Calculated properties

Calculations on monoclinic SnBaH in No. 11 (gap: G0W0, wavelength: 1064, thickness: 500) with r2SCAN with independent particles and G0W0's gap, at long wavelengths yield an index of refraction n(λ → ∞) at the independent-particle level of 3.48 and a static birefringence Δn (IPA) of 0.734.
Calculations on monoclinic ThBaTe4 in No. 4 (gap: G0W0, wavelength: 1064, thickness: 500) with r2SCAN+rVV10 with independent particles and G0W0's gap, at long wavelengths yield an index of refraction n(λ → ∞) at the independent-particle level of 4.50 and a static birefringence Δn (IPA) of 2.271.
With r2SCAN with independent particles and HSE06's gap, at long wavelengths, we obtain for rhombohedral KOCN (potassium cyanate) in No. 166 (gap: HSE06, wavelength: 532, thickness: 500) an index of refraction n(λ → ∞) at the independent-particle level of 1.48 and a static birefringence Δn (IPA) of 0.324.
With r2SCAN with independent particles and HSE06's gap, at long wavelengths, we obtain for tetragonal MoCu2Te4 in No. 121 (gap: HSE06, wavelength: 589, thickness: 500) an index of refraction n(λ → ∞) at the independent-particle level of 3.43 and a static birefringence Δn (IPA) of 0.206.
Calculations on scacchite (manganese chloride) in No. 166 (gap: HSE06, wavelength: 589, thickness: 500) with r2SCAN+U+rVV10 with independent particles and HSE06's gap, at long wavelengths yield an index of refraction n(λ → ∞) at the independent-particle level of 1.82 and a static birefringence Δn (IPA) of 0.046. As measured, it has a refractive index of 1.708 (scacchite, at 589 nm, in the basal plane).